Calculations on C$_{12}$H$_4$B$_2$Br$_2$Cl$_4$ (space group No. 15) with r2SCAN+rVV10 yield a quadrupole coupling size (Br) of 292 MHz and a highest NQR line (Br) of 155 MHz.

Calculations on Li3Mg2RuO6 (space group C2/m) with DFT (r2SCAN) yield a quadrupole coupling size (Ru) of 8.12 MHz and a highest NQR line (Ru) of 2.24 MHz.

Calculations on NbVPd14 (space group P4/mmm) with DFT (r2SCAN) yield a quadrupole coupling size (V) of 2.01 MHz and a highest NQR line (V) of 0.431 MHz.

Calculations on La2Pd4GaSi3 (space group P-4m2) with DFT (r2SCAN) yield a quadrupole coupling size (Ga) of 21.7 MHz and a highest NQR line (Ga) of 10.9 MHz.

With DFT (r2SCAN), we obtain for Mg(HF2)2 (space group Fddd) a quadrupole coupling size (H) of 0.057 MHz, a highest NQR line (H) of 0.043 MHz, a field gradient Vzz (F) of 10.9 ×10²¹ V/m² and a field gradient's asymmetry (F) of 0.61.

Calculations on MnNiCu$_2$ (space group No. 119) with DFT (r2SCAN) yield a quadrupole coupling size (Ni) of 3.16 MHz and a highest NQR line (Ni) of 1.58 MHz.

Calculations on C$_{12}$H$_{16}$INO$_2$S (space group No. 4) with r2SCAN+rVV10 yield a quadrupole coupling size (S) of 5.87 MHz, a highest NQR line (S) of 2.93 MHz, a field gradient Vzz (I) of 102 ×10²¹ V/m², a field gradient's asymmetry (I) of 0.06, a quadrupole coupling size (I) of 1698 MHz and a highest NQR line (I) of 509 MHz.

Calculations on K$_7$O$_2$ICl$_2$ (space group No. 139) with r2SCAN+rVV10 yield a quadrupole coupling size (I) of 13.7 MHz, a highest NQR line (I) of 4.10 MHz, a field gradient Vzz (Cl) of -1.13 ×10²¹ V/m², a field gradient's asymmetry (Cl) of 0.00, a quadrupole coupling size (Cl) of 2.22 MHz and a highest NQR line (Cl) of 1.11 MHz.